Formula	Space group	Method	Result
niobium phosphide (Nb3P)	I-4, #82	r²SCAN	resistivity times mean free path along worst axis 32.5 ×10⁻¹⁶ Ω m²
Sc4PtAl3 intermetallic	P4/mmm, #123	r²SCAN	resistivity times mean free path along worst axis 37.0 ×10⁻¹⁶ Ω m²
niobium tungsten selenide (Nb3WSe8)	Cm, #8	r2SCAN+rVV10	resistivity times mean free path along worst axis 334 ×10⁻¹⁶ Ω m²; spin polarisation of current 100 %
Ni4Rh4Ga intermetallic	I4/mmm, #139	r²SCAN	resistivity times mean free path along worst axis 9.06 ×10⁻¹⁶ Ω m²; spin polarisation of current 41 %